| crystal | space group | case | method | remark | result |
|---|---|---|---|---|---|
| C28H15N5 | P-1 | at 1 GPa | LDA | - | average DOS within approximately ±0.4 eV of the Fermi level 0.092 states/eV per atom |
| TiIrAl₃ | Pm3̄m, No. 221 | - | LDA | - | average DOS within approximately ±0.4 eV of the Fermi level 0.936 states/eV per atom; largest single-site spin moment (m_max) 0.000 μB |
| C₃H₆N₁₀Te₃ | P1, No. 1 | pressurized to 2 GPa | v2-sregTM | - | average DOS within approximately ±0.4 eV of the Fermi level 0.136 states/eV per atom |
| WReSeS₃ | - | atomically thin sheet | r2SCAN | - | average DOS within approximately ±0.4 eV of the Fermi level 0.398 states/eV per atom |
| Ge3Si | R-3 | Mn substituting for Si, 1 in 16 | PBEsol | - | average DOS within approximately ±0.4 eV of the Fermi level 0.201 states/eV per atom; spin polarization near the Fermi level -4.79 %; net spin magnetization integrated over the cell 3.554 μB; largest single-site spin moment (m_max) 2.983 μB |
| Zr₄C₂NO | Cmmm, No. 65 | - | BEEF-vdW | - | average DOS within approximately ±0.4 eV of the Fermi level 0.293 states/eV per atom; shear modulus (VRH average) 146.8 GPa; Hill Young's modulus EH 360.4 GPa; Poisson's ratio νH in the Hill approximation 0.227; polycrystalline longitudinal sound velocity 7.787 km/s; speed of sound (shear waves, polycrystal) 4.626 km/s |
| ZrTaSn₂Se₈ | P2/m, No. 10 | neutral vacancy on the Sn sublattice, periodic cell with 36 atoms | HSE06+D3(BJ) | doubtful: the cell, or its vacuum, may be too small for this result | average DOS within approximately ±0.4 eV of the Fermi level 0.124 states/eV per atom |
| Mg₃Y₃Hg₃TlIn₂ | Imm2, No. 44 | under +1.5% shear between [010] and [001] | HSE06 | - | average DOS within approximately ±0.4 eV of the Fermi level 0.260 states/eV per atom |
| Ni15PdPt16 | I4/mmm | - | SOGGA11 | - | average DOS within approximately ±0.4 eV of the Fermi level 1.593 states/eV per atom; spin polarization near the Fermi level -33.53 %; largest single-site spin moment (m_max) 0.755 μB |
| Y₃AlS | R3̄m, No. 166 | - | HSE06 | - | average DOS within approximately ±0.4 eV of the Fermi level 0.488 states/eV per atom |
| InSnSb₂ | R3̄m, No. 166 | Mg replacing In, 1 out of 7 | WC | - | average DOS within approximately ±0.4 eV of the Fermi level 0.534 states/eV per atom |
| Ti2SiGe3 | C222 | neutral Ge vacancy (10-fold site), 36-atom cell | r2SCAN | - | average DOS within approximately ±0.4 eV of the Fermi level 0.444 states/eV per atom |